First-principles data

crystal; symmetry; case; functional; result
RhAs; Pnma; -; r2SCAN meta-GGA; lowest principal value of ρe-ph at room temperature from r2SCAN with any correction for spin-orbit interaction 40.69 uOhm cm
C₄MoV₄; I4/m; spin-orbit: if heavy; r2SCAN meta-GGA; "lowest principal value of ρe-ph at room temperature from r2SCAN with any correction for spin-orbit interaction 41.09 uOhm cm; ratio of worst-direction to best-direction resistivity in r2SCAN, after any SOC correction 1.01; phonon-limited resistivity at 77 K from the Ziman formula (r2SCAN, including any spin-orbit correction) 3.81 uOhm cm; temperature coefficient of the phonon-limited resistivity at room temperature 0.442 % per K; electron transport relaxation time τtr at room temperature (Drude model, r2SCAN, incl. any SOC correction) 9.0 fs; r²SCAN intraband plasma frequency with spin-orbit coupling correction, if any 3.63 eV"